DFT results

monoclinic MgAu2GeS2Se2 (space group C2, No. 5) by DFT-r2SCAN => lowest optical phonon at the zone centre (negative if imaginary) 45.49 cm⁻¹, mean electronic relative permittivity 6.144, long-wavelength refractive index (mean over directions) 2.479
trigonal TlMgPuCl6 (space group P-31c, No. 163) by r²SCAN+rVV10 shifted to the HSE06 gap => refractive index at 589 nm (across c) 1.73, refractive index at 589 nm (along c) 1.71
SrLa2O4 (space group Pnma), at 300 K by DFT-r2SCAN => lattice thermal conductivity 1.7 W/(m K), isotopically pure lattice thermal conductivity 1.7 W/(m K), lattice thermal conductivity in 100 nm grains 1.5 W/(m K), lattice thermal diffusivity 0.76 mm²/s, isochoric heat capacity 2.19 MJ/(m³ K), heat capacity weighted anharmonic linewidth percent of frequency 5.6
Cr(110)/Pt2Si(112) stack by r²SCAN+rVV10 => work of separation 4.25 J/m², work of adhesion (at most twice the metal's surface energy) 4.25 J/m², contact angle 69 degrees, spacing 2.11 Å
tetragonal CaY2Al (space group P4/mmm, No. 123) by DFT-r2SCAN => resistivity times mean free path along worst axis 22.7 ×10⁻¹⁶ Ω m², spin polarisation of current 24 %
InGaB2N3Sb (space group Cm) by DFT-HSE06 => energy of formation -0.3 eV/atom
rhombohedral PbCdSSe (space group R-3m, No. 166) by AM05 (remark: doubtful: it includes the strain energy of another functional's geometry) => energy of formation -0.5 eV/atom
ordered Hf0.5Zr0.5O2 (space group Pc, No. 7), hafnium vacancy defect adjacent to substitutional fluorine on the oxygen site, alloy with ordered site occupancy by DFT-HSE06 (remark: F_O–v_Hf(+1) can rearrange into a lower defect; the host may rearrange around F_O–v_Hf(+1); F_O–v_Hf can rearrange into a lower defect; shallow levels aren't counted) => highest stable charge 1 e
hexagonal PuNiGa (space group P-62m, No. 189) by DFT-r2SCAN => electrons per atom (filled shells, Ga 4s) 1.0, band centre from the Fermi level (filled shells, Ga 4s) -6.59 eV, electrons per atom (filled shells, Ga 4p) 2.0, band centre from the Fermi level (filled shells, Ga 4p) -2.77 eV
hexagonal MnPtSi (space group P-6m2, No. 187) by DFT-r2SCAN => states at the Fermi level 0.36 per eV per atom
orthorhombic Ra2CrF6 (space group Cmce, No. 64) by r²SCAN with spin–orbit coupling => orbital moments (spins along c, Cr) -0.027 μB
In2AlN3 (space group Cmc21) by r²SCAN+rVV10, without spin-orbit coupling, averaged at 300 K, over all directions => mean hole mass 1.80 mₑ
tetragonal GdCoOsSi2 (space group I-4m2, No. 119), Os-189 Mossbauer data by DFT-r2SCAN => isomer shift against a source of ¹⁸⁹Ir (Os) -0.28 mm/s
monoclinic potassium hexaiodotellurate (K2TeI6) (space group P21/c, No. 14) by r²SCAN+rVV10 shifted to the HSE06 gap => refractive index at 589 nm (nearly perpendicular to the bc plane) 3.05, refractive index at 589 nm (along b) 3.05, refractive index at 589 nm (at 5° from c) 3.10
tetragonal Ti2PdPtCu2In2 (space group P-4m2, No. 115) by DFT-r2SCAN => interband ε2 (0.5 eV) 2.6, interband ε2 (0.75 eV) 22, interband ε2 (1 eV) 48, interband ε2 (1.25 eV) 39, interband ε2 (1.5 eV) 22, interband ε2 (2 eV) 13
orthorhombic cobalt hydrogencyanamide (CoC2N4H2) (space group Pnnm, No. 58) by DFT-r2SCAN => rms displacement at 298 K (N, a) 0.124 Å, rms displacement at 298 K (N, b) 0.100 Å, rms displacement at 298 K (N, c) 0.139 Å, rms displacement at 298 K (H, a) 0.163 Å, rms displacement at 298 K (H, b) 0.129 Å, rms displacement at 298 K (H, c) 0.215 Å